First-principles data

Compound	Symmetry	System	Theory	Remark	ω_max(Γ) [cm^-1]
Ti3Co5Al4	Pmm2	-	EAM (force field)	doubtful: it relaxed to a cell whose proportions differ from the given one's by over 8%; without LO-TO splitting	327
Ta5Fe	P4/mmm	+2.4% biaxial strain in the (100) plane, other dimensions held	PET-OMat-S (machine-learned potential)	without LO-TO splitting	196
CaSnSe3	R-3	-	r2SCAN+rVV10	without LO-TO splitting	227
GaO(OH)	R3m	-	r²SCAN	without LO-TO splitting	2651
BAl3Sb2As2	Cmm2	-	PET-OMat-S (machine-learned potential)	without LO-TO splitting	508
SrPdP	I41md	-	r²SCAN	without LO-TO splitting	306
Ni6AlGaSi4	P6/mmm	-	HISS	without LO-TO splitting	466
K2SrCd2Te4	C2/m	-	PET-OMat-S (machine-learned potential)	without LO-TO splitting	158
ordered Co2Si0.5Ge0.5	Imma	-	MACE-MPA-0 (machine-learned potential)	without LO-TO splitting	396
CrO(OH)	R3m	-	r2SCAN+U+rVV10	without LO-TO splitting	1973
CaZrIrAl	F-43m	-	MACE-MPA-0 (machine-learned potential)	without LO-TO splitting	303
K3SmAs2S8	C2/c	-	r2SCAN+rVV10	without LO-TO splitting	456